Formula, Symmetry, Case, Functional, Result, lab value
monoclinic As1 Sc3 Te2, C2/m, -, PBEsol, incompressibility 75 GPa, -
monoclinic Bi2 F2 O9 Rb2 Se3, Cm, -, r2SCAN, incompressibility 40 GPa, -
rhombohedral La1 Nb6 Sn5, R-3m, -, r2SCAN, second-order elastic constant C11 233 GPa; second-order elastic constant C12 89.5 GPa; second-order elastic constant C13 65.2 GPa; second-order elastic constant C33 268 GPa; second-order elastic constant C44 59.2 GPa, -
TiTaRh6, P4/mmm, -, r2SCAN, bare Drude plasma energy 5.87 eV; lowest volume plasmon energy E_p 9.83 eV; fraction of incident sunlight absorbed by an opaque specimen 36 %; T_vis of a 10 nm film 10 %; hyperbolic bandwidth 0.00 eV; mean interband ε″ (800–2500 nm) 36, -
KN5, Pnma, -, HSE06, optical dielectric constant 2.20; RI 1.48; n_max − n_min 0.126; reflectivity below the band gap 0.038; electronic polarisability 6.29 Å³ per formula unit, -
monoclinic Cd1 Mg3 S2 Te2, Pm, -, PET-MAD-S 1.6 (machine-learned potential), incompressibility 44 GPa, -
Ba2PtHfO6, Fm-3m, -, r²SCAN shifted to the HSE06 gap, absorption threshold for vertical transitions at α = 10 μm⁻¹ 4.53 eV; direct optical absorption coefficient α at λ = 589 nm 0.00 per μm; theoretical maximum power conversion efficiency of a 0.5 μm thick solar cell from direct absorption 0.7 %, -
wurtzite silicon carbide, -, Al_Si center, DD-RSH-CAM, E(0/−) - E_VBM 0.16 eV; E_CBM - E(0/−) 3.28 eV, "SiC (4H, P63mc): defect level above the valence band 0.2 eV (for Al, acceptor, approximate); SiC (6H, P63mc): defect level above the valence band 239 meV (for Al, acceptor)"